Simulation summary

## ScAlN2 in P3m1, No. 156
PET-OMat-S (machine-learned potential) results
unit cell volume: 50.37 Å³
number of formula units Z: 1

## MgCd2SSe2 in P3m1, No. 156
r2SCAN meta-GGA results
conventional cell volume: 127.6 Å³
number of formula units Z: 1

## Mn5Si3-type pentatitanium trisilicide
r2SCAN+D3 results
volume of the unit cell (16 atoms): 240.6 Å³

## K2YbCl4 in I4/mmm
GGA-PBEsol results
unit cell volume: 436.3 Å³
number of atoms in the cell: 14

## TiTaCo4Ir2 in Pmm2
PET-OMat-S (machine-learned potential) results
unit cell volume (8 atoms): 103.2 Å³

## Sn2Ta2O7 in Cc, No. 9
r2SCAN meta-GGA results
unit cell volume: 612.9 Å³
number of atoms in the cell: 44

## Hf6PtAl2 in P-62m, No. 189
r2SCAN meta-GGA results
volume of the conventional unit cell: 180.5 Å³
number of atoms in the cell: 9
volume per atom: 20.05 Å³

## BaRu2Al5 in C2/m
r2SCANh results
cell volume V: 335.4 Å³
number of atoms in the cell: 16

## Sc2GaAl3N6 in Cm, No. 8
GGA-PBEsol results
cell volume: 284.3 Å³
number of formula units Z: 2

## lithium aluminum tetrafluoride (LiAlF4) in P-43m, No. 215
rSCAN results
unit cell volume: 68.38 Å³
number of atoms in the cell: 6

## GeO2 in C2/c
PET-OMAD-S (machine-learned potential) results
unit cell volume (Z = 8): 381.1 Å³

## Ga3AlNP3 in Pmm2, No. 25
SCAN+rVV10 results
unit cell volume (8 atoms): 141.4 Å³
volume per atom: 17.67 Å³

## MgAl2Se4 spinel
r2SCAN meta-GGA results
volume of the conventional unit cell: 1246 Å³
number of atoms in the cell: 56

## NaMgTl in P4/nmm
r2SCAN meta-GGA results
conventional cell volume: 162.9 Å³
number of formula units Z: 2

## InAlZnO4 in R3m, No. 160
GGA-PBEsol results
cell volume V (hexagonal axes, Z = 3): 235.9 Å³

## CaMg2Ga2 in I4/mmm, No. 139
r2SCAN meta-GGA results
unit cell volume: 225.3 Å³
number of formula units Z: 2